Q: What does DFT (r2SCAN) give for Y2HfO5 [Pnma]?
A: The hafnium electric field gradient (Vzz) is 15.8 ×10²¹ V/m², the electric field gradient asymmetry η at the hafnium nucleus is 0.38, the absolute value of the nuclear quadrupole coupling constant of hafnium is 1289 MHz and the frequency of the uppermost Hf NQR line is 272 MHz.

Task: estimate the r2SCAN+rVV10 result for orthorhombic AuLaBaS3 [Cmcm, #63].
Answer: rigidity modulus 24.8 GPa, tensile modulus 64.7 GPa, Poisson's ratio 0.30, calculated density 6.16 g/cm3, bulk modulus 54.4 GPa and universal anisotropy factor AU 1.6

Q: What does DFT (r2SCAN) give for orthorhombic ScPtAgO4 [Imma, #74]?
A: The silver electric field gradient (Vzz) is 2.28 ×10²¹ V/m², the electric field gradient asymmetry η at the silver nucleus is 0.05, the scandium electric field gradient (Vzz) is -5.90 ×10²¹ V/m², the electric field gradient asymmetry η at the scandium nucleus is 0.59, the absolute value of the nuclear quadrupole coupling constant of scandium is 31.4 MHz and the frequency of the uppermost Sc NQR line is 6.48 MHz.

Task: estimate the r2SCAN+U result for tetragonal TaRhCrO6 [P4_2nm, #102].
Answer: μ_Cr 2.25 Bohr magnetons and μ_Rh -0.35 Bohr magnetons